First-principles data

Formula, Symmetry, Case, Theory, Result
MoUO5, Pcca, -, r²SCAN+U, stiffness matrix element C44 38.4 GPa; stiffness matrix element C55 66.7 GPa; stiffness matrix element C66 40.7 GPa
C8H11ClN4S, P-1, -, r²SCAN+rVV10, energy above hull (E_hull) 242 meV/atom; cohesive energy per atom 4.52 eV/atom; volumetric mass density 1.54 g/cm^3
ZnIr2Sc4, R-3m, -, r2SCAN, ⟨ε2^inter⟩ (800–2500 nm) 24
Zr3B4N, R-3m, -, PBEsol, modulus of rigidity (G) 213 GPa; elastic modulus 499 GPa
Ta3YC4, Cmmm, -, r2SCAN, worst-axis ρ0λ 14.0 ×10⁻¹⁶ Ω m²
Sn4CuIr, I4_1/amd, -, r2SCAN, mean atoms-in-molecules (AIM) charge on Ir -1.28 e; mean atoms-in-molecules (AIM) charge on Cu -0.40 e; mean atoms-in-molecules (AIM) charge on Sn 0.42 e
AlGaCu2Zr2, P-6m2, with the lattice vectors of Zr2Pt2GaAl, SG4, electronic DOS in a window of about ±0.2 eV centered on the Fermi energy 0.708 states/eV per atom
Sn6InBa2, P-3m1, -, r2SCAN, worst-axis ρ0λ 49.3 ×10⁻¹⁶ Ω m²